Calculated properties

DFT-r2SCAN run on ScRhCuZn in F4̄3m, No. 216 finished: electrons per atom (filled shells, Zn 3d) = 10, band centre from the Fermi level (filled shells, Zn 3d) = -7.24 eV
DFT-r2SCAN run on MoMnSb in F4̄3m, No. 216 finished: electrons per atom (filled shells, Sb 5p) = 3.5, band centre from the Fermi level (filled shells, Sb 5p) = -4.28 eV
r²SCAN+rVV10 run on Li₃Mg₅GeBi₃ in R3m, No. 160 finished: electrons per atom (filled shells, Bi 6p) = 5.0, band centre from the valence band top (filled shells, Bi 6p) = -2.12 eV
r²SCAN+rVV10 run on CsNb₃SBr₇ in P2₁/c, No. 14 finished: electrons per atom (filled shells, Br 4p) = 5.3, band centre from the Fermi level (filled shells, Br 4p) = -3.88 eV
r²SCAN+rVV10 run on AuBi2Se in R-3m finished: electrons per atom (filled shells, Se 4p) = 4.4, band centre from the Fermi level (filled shells, Se 4p) = -3.24 eV
DFT-r2SCAN run on HoGa in Cmcm finished: electrons per atom (filled shells, Ho 5d) = 1.9, band centre from the Fermi level (filled shells, Ho 5d) = -1.67 eV, electrons per atom (filled shells, Ga 4s) = 1.1, band centre from the Fermi level (filled shells, Ga 4s) = -6.24 eV, electrons per atom (filled shells, Ga 4p) = 2.4, band centre from the Fermi level (filled shells, Ga 4p) = -1.90 eV
DFT-r2SCAN run on CaPaNi₂P₂ in P3̄m1, No. 164 finished: electrons per atom (filled shells, Pa 6d) = 3.4, electrons per atom (filled shells, Pa 5f) = 1.6, band centre from the Fermi level (filled shells, Pa 5f) = -1.74 eV, electrons per atom (filled shells, Ni 3d) = 8.8, band centre from the Fermi level (filled shells, Ni 3d) = -2.33 eV, electrons per atom (filled shells, P 3p) = 4.0
r²SCAN+rVV10 run on Ra₂CeS₄ in Pbam, No. 55 finished: electrons per atom (filled shells, Ce 5d) = 2.1, electrons per atom (filled shells, Ce 4f) = 1.0, band centre from the valence band top (filled shells, Ce 4f) = -0.42 eV, electrons per atom (filled shells, S 3p) = 5.0, band centre from the valence band top (filled shells, S 3p) = -1.02 eV